DFT results

At the PBEsol+DMFT level, Ti₃Ge (space group Pm3̄n) shows a γ of 17.972 mJ/(mol K²). According to PBEsol+DMFT, the (100) facet of Ta₂NbSi₂ (space group P4/mbm) (6.7 Å film) has a γ of 14.840 mJ/(mol K²). At the PBEsol+DMFT level, Sc₂TiGa (space group P4/mmm) (on the lattice of Sc2HfGa) shows a γ of 11.852 mJ/(mol K²). At the PBEsol+DMFT level, PdNb₂Se₆ (space group C2/m) (-1.5% biaxial strain in the (100) plane, other dimensions held) shows a γ of 4.995 mJ/(mol K²). At the PBEsol+DMFT level, VPtS₂Se₂ (space group C2/m) shows a γ of 15.810 mJ/(mol K²). At the PBEsol+DMFT level, CuAl2-type FeSn₂ (-2.4% biaxial strain in the (001) plane, other dimensions held) shows a γ of 35.70 mJ/(mol K²). At the PBEsol+DMFT level, TaV2C2 (space group R-3m) shows a γ of 7.605 mJ/(mol K²). At the PBEsol+DMFT level, La₂PdZnAs₂O₂ (space group P4̄m2) (+1.6% biaxial strain in the (110) plane) shows a γ of 10.272 mJ/(mol K²). According to PBEsol+DMFT, Ti₃ZnN₂ (space group P6₃/mmc) has a γ of 6.420 mJ/(mol K²). According to PBEsol+DMFT, the (100) facet of YFe₂GeP (space group I4mm) (5.8 Å film) has a γ of 37.230 mJ/(mol K²). At the PBEsol+DMFT level, NbCo2Te3 (space group P21/m) shows a γ of 33.498 mJ/(mol K²). At the PBEsol+DMFT level, MoSe2 (space group P63mc) shows a γ of 2.058 mJ/(mol K²). At the PBEsol+DMFT level, paramontroseite VO₂ (-2.4% biaxial strain in the (010) plane) shows a γ of 24.642 mJ/(mol K²). At the PBEsol+DMFT level, Sr4Hf3TiO11 (space group Pm) shows a γ of 6.67 mJ/(mol K²). According to PBEsol+DMFT, Co₅Ge (space group P3̄m1) (at 10 GPa) has a γ of 101.40 mJ/(mol K²). At the PBEsol+DMFT level, Cr4CP3 (space group C2) (at 12 GPa) shows a γ of 14.832 mJ/(mol K²). At the PBEsol+DMFT level, Rh3NiPt3 (space group Cmcm) shows a γ of 35.553 mJ/(mol K²). According to PBEsol+DMFT, IrCo₂Al₂Ga (space group I4/mmm) has a γ of 11.130 mJ/(mol K²). According to PBEsol+DMFT, the (100) facet of SrRh₂Zn₂ (space group I4/mmm) (6.4 Å film) has a γ of 8.900 mJ/(mol K²). At the PBEsol+DMFT level, PtPdHgIn (space group Pmmm) shows a γ of 3.792 mJ/(mol K²). According to PBEsol+DMFT, a film with its surfaces parallel to the (001) planes of Nb₂Co₇ (about 12 Å thick, with Ru for the outermost Co) has a γ of 44.127 mJ/(mol K²). At the PBEsol+DMFT level, the (110) surface of Zr3Mn2Zn (space group P4/mmm) (6.8 Å film) shows a γ of 61.26 mJ/(mol K²). At the PBEsol+DMFT level, WCo₅ (space group Cmmm) shows a γ of 44.352 mJ/(mol K²). At the PBEsol+DMFT level, HfMnGaC (space group P6̄m2) shows a γ of 15.588 mJ/(mol K²). According to PBEsol+DMFT, SrYMg₄Co₂ (space group Amm2) has a γ of 22.312 mJ/(mol K²). At the PBEsol+DMFT level, TiCoAl₂ (space group P4/mmm) shows a γ of 13.132 mJ/(mol K²). According to PBEsol+DMFT, the (112̄0) facet of HfTiV₂N₄ (space group R3m) (4.5 Å film) has a γ of 14.152 mJ/(mol K²). At the PBEsol+DMFT level, TiNbPt6 (space group P4/mmm) shows a γ of 22.384 mJ/(mol K²). According to PBEsol+DMFT, Nb2Co2Al (space group C2/m) has a γ of 15.050 mJ/(mol K²). At the PBEsol+DMFT level, the (010) facet of Ti₂WCo₃Ge₃ (space group Amm2) (10.5 Å film) shows a γ of 36.261 mJ/(mol K²). At the PBEsol+DMFT level, NbSiSb (space group P4/nmm) shows a γ of 1.452 mJ/(mol K²). According to PBEsol+DMFT, Co3PtNi2 (space group I41/amd) (+2.4% biaxial strain in the (001) plane) has a γ of 167.46 mJ/(mol K²).